{"compound": "As1 Ga3 In1 P1 Sb2", "space_group": "#24", "method": "MACE-MPA-0 (machine-learned potential)", "volume of the conventional unit cell [Å³]": 877.5, "number of formula units Z": 4, "volume per atom [Å³]": 27.42}
{"compound": "blue gold (AuIn2)", "method": "PET-OMat-S (machine-learned potential)", "unit cell volume (Z = 4) [Å³]": 293.6}
{"compound": "Ga1 H3 Se1 Si4", "space_group": "#11", "method": "r2SCAN", "unit-cell volume (18 atoms) [Å³]": 429.7}
{"compound": "Al1 B4 Fe10 Mn4", "space_group": "#115", "method": "r2SCAN", "unit cell volume [Å³]": 194.6, "number of formula units Z": 1}
{"compound": "PtCu2Al3", "space_group": "Cmmm", "method": "SCAN+rVV10", "volume of the unit cell [Å³]": 156.9, "number of atoms in the cell": 12}
{"compound": "orthorhombic I", "space_group": "#64", "method": "rev-vdW-DF2", "cell volume (8 atoms) [Å³]": 321.6}
{"compound": "Co3 Fe1", "space_group": "#221", "method": "PBE", "volume of the unit cell (4 atoms) [Å³]": 44.48}
{"compound": "O1 Rb1", "space_group": "#64", "method": "SevenNet-0 (machine-learned potential)", "cell volume V [Å³]": 370.7, "number of atoms in the cell": 16, "volume per atom [Å³]": 23.17}